We ran Stillinger-Weber (force field) on HgZn$_{4}$S$_{3}$Se$_{2}$ (space group R3m) and found that its volume of the unit cell (hexagonal axes, 30 atoms) is 658.8 Å³.

We ran SevenNet-l3i5 (machine-learned potential) on InAl3N3P (space group Pm) and found that its volume of the unit cell (8 atoms) is 110.2 Å³.

We ran r2SCAN+D3(BJ)-ATM on cubic perovskite CsMgCl$_{3}$ (space group Pm$\bar{3}$m) and found that its volume of the unit cell (Z = 1) is 129.0 Å³.

When L21 TiPd$_{2}$In is calculated with rVV10, the volume of the unit cell is 273.5 Å³, the number of formula units Z is 4 and the volume per atom is 17.09 Å³.

We ran r2SCAN meta-GGA on In2Ga2PSb3 (space group Amm2) and found that its volume of the unit cell (16 atoms) is 473.3 Å³.

When CdHgSSe (space group R3m) is calculated with DFT (PBEsol), the volume of the unit cell (hexagonal axes) is 321.3 Å³ and the number of formula units Z is 3.

When NbMnPd2 (space group P4/mmm) is calculated with r2SCAN meta-GGA, the volume of the unit cell (4 atoms) is 60.80 Å³ and the volume per atom is 15.20 Å³.

We ran GFN1-xTB (tight binding) on SiGe$_{2}$ (space group C222$_{1}$) and found that its volume of the unit cell (24 atoms) is 519.3 Å³ and its volume per atom is 21.64 Å³.

When MgCd$_{4}$SSe$_{4}$ (space group R3m) is calculated with DFT (PBEsol), the volume of the unit cell (hexagonal axes, 30 atoms) is 810.4 Å³.

When IrCuPt$_{4}$ (space group I422) is calculated with DFT (PBEsol), the volume of the unit cell is 179.9 Å³, the number of atoms in the cell is 12 and the volume per atom is 14.99 Å³.

We ran r2SCAN+D3(BJ) on Ga$_{2}$Al$_{2}$Se$_{3}$S (space group P3m1) and found that its volume of the unit cell (16 atoms) is 382.0 Å³ and its volume per atom is 23.87 Å³.

When In2SnPb (space group F222) is calculated with MACE-MPA-0 (machine-learned potential), the volume of the unit cell (Z = 4) is 459.2 Å³.

We ran r2SCAN+rVV10 on MgCu$_{2}$Cl$_{6}$ (space group C2/m) and found that its volume of the unit cell (Z = 2) is 377.2 Å³ and its volume per atom is 20.95 Å³.

We ran RPBE on copper metaborate CuB2O4 and found that its volume of the unit cell (Z = 12) is 786.2 Å³.

We ran r2SCAN+rVV10 on AgAl$_{5}$Te$_{2}$Se$_{6}$ (space group C2) and found that its volume of the unit cell (Z = 2) is 731.1 Å³ and its volume per atom is 26.11 Å³.

We ran vdW-DF3-opt2 on CaGeTe2 (space group Fd-3m) and found that its volume of the unit cell (Z = 16) is 1889 Å³.